We ran r²SCANh on SnGaInMgN4 (#7) and found that its magnetic moment is 0.00 μB per formula unit.

We ran r²SCAN on Co2MnSc (#225) and found that its magnetic moment is 4.43 μB per formula unit.

When MgCdZn2S4 (Pc) is calculated with r²SCAN, the magnetic moment is 0.00 μB per formula unit.

When ZnCoZr2 (#123) is calculated with r²SCAN, the magnetic moment is 0.00 μB per formula unit.

We ran r²SCAN+rVV10 on Fe2LaSrO6 (#225) (remark: another spin order may be lower) and found that its magnetic moment is 8.11 μB per formula unit.

When CdTeO3 (#39) is calculated with r²SCAN+rVV10, the magnetic moment is 0.00 μB per formula unit.

We ran r²SCAN+rVV10 on BeCuF4 (#14) (remark: the magnetic order is undecided) and found that its magnetic moment is 0.00 μB per formula unit.

When Sn2AlBiO8 (#71) is calculated with r²SCAN, the magnetic moment is 0.00 μB per formula unit.

We ran B3LYP on LiCuRuBr6 (R3) (remark: another spin order may be lower) and found that its magnetic moment is 2.00 μB per formula unit.

When Mg2EuAs2 (P-3m1) is calculated with r²SCAN, the magnetic moment is 7.0 μB per formula unit.

When Hf2Co3Ni4 (C2/m) is calculated with r²SCAN, the magnetic moment is 0.00 μB per formula unit.

When Ba5S3H2F10 (#1) is calculated with r²SCAN+rVV10, the magnetic moment is 0.00 μB per formula unit.